BaIr2BAs [I4mm, tetragonal]
functional: PBEsol
cell volume V: 188.2 Å³
number of atoms in the cell: 10

selenium (Se) [Cmcm, orthorhombic]
functional: r2SCAN+D3(BJ)
unit cell volume: 233.2 Å³
number of atoms in the cell: 8
volume per atom: 29.15 Å³

Sr4V3O10 [I4/mmm, tetragonal]
functional: r2SCAN+U
cell volume V: 414.5 Å³
number of atoms in the cell: 34

Mn4Fe8CoNi3 [I4mm, tetragonal]
functional: MEAM (force field)
unit cell volume: 375.5 Å³
number of atoms in the cell: 32

Er211 (BaEr2CuO5) [Immm, orthorhombic]
functional: PET-OMat-S (machine-learned potential)
volume of the conventional unit cell (18 atoms): 248.4 Å³
volume per atom: 13.80 Å³

lead sesquioxide (Pb2O3) [P21/c, monoclinic]
functional: r2SCAN
unit cell volume: 312.6 Å³
number of atoms in the cell: 20
volume per atom: 15.63 Å³

SiO2 [Ia-3d]
functional: BKS (force field)
volume of the conventional unit cell (144 atoms): 2545 Å³

SrPt2O6 [P-31m]
functional: PET-OMat-S (machine-learned potential)
unit cell volume (Z = 1): 131.5 Å³

ErCr6In6 [Cmmm, orthorhombic]
functional: PBE
unit-cell volume: 508.6 Å³
number of atoms in the cell: 26

AgCuZn2 [Pmmn, orthorhombic]
functional: AM05
unit cell volume: 107.9 Å³
number of formula units Z: 2
volume per atom: 13.49 Å³

Ga4SbAs3 [P-43m, cubic]
functional: GFN1-xTB (tight binding)
unit cell volume: 202.8 Å³
number of formula units Z: 1
volume per atom: 25.35 Å³

zincblende zinc polonide
functional: PET-MAD-S 1.6 (machine-learned potential)
volume of the unit cell: 253.1 Å³
number of formula units Z: 4

VSe2 [R3m]
functional: r2SCAN+D3(BJ)
unit cell volume (hexagonal axes, Z = 6): 365.6 Å³

HfPtAl [P-62m]
functional: r2SCAN
volume of the unit cell (9 atoms): 156.5 Å³
volume per atom: 17.39 Å³

Ta3Mo [Pmma, orthorhombic]
functional: EAM (force field)
unit cell volume: 138.8 Å³
number of formula units Z: 2
volume per atom: 17.35 Å³

InAl3STe5 [Cm, monoclinic]
functional: rVV10
volume of the conventional unit cell: 622.6 Å³
number of formula units Z: 2
volume per atom: 31.13 Å³

Sc2PbSnO6 [R-3]
functional: SevenNet-l3i5 (machine-learned potential)
cell volume (hexagonal axes, Z = 3): 437.0 Å³
volume per atom: 14.57 Å³

ScSb3Se4Te2 [R3m, rhombohedral]
functional: PET-OMat-S+D3(BJ) (machine-learned potential)
unit cell volume (hexagonal axes, 30 atoms): 822.6 Å³
volume per atom: 27.42 Å³

ZrPtCuIn [P42/mmc, tetragonal]
functional: MACE-MPA-0 (machine-learned potential)
volume of the conventional unit cell: 142.1 Å³
number of formula units Z: 2
volume per atom: 17.77 Å³

CaPdP [P-6m2]
functional: r2SCAN
conventional cell volume: 59.55 Å³
number of atoms in the cell: 3
volume per atom: 19.85 Å³

barium pentafluoroaluminate (BaAlF5) [P21, monoclinic]
functional: r2SCAN
conventional cell volume (14 atoms): 185.6 Å³

Ti2WSn [P4/mmm, tetragonal]
functional: r2SCAN
unit cell volume: 68.92 Å³
number of atoms in the cell: 4

La2InGe2 [P4/mbm, tetragonal]
functional: r2SCAN+rVV10
volume of the unit cell (Z = 2): 261.5 Å³
volume per atom: 26.15 Å³

TaPd4PtAu2Bi [Amm2, orthorhombic]
functional: PBEsol
unit cell volume (Z = 2): 318.6 Å³
volume per atom: 17.70 Å³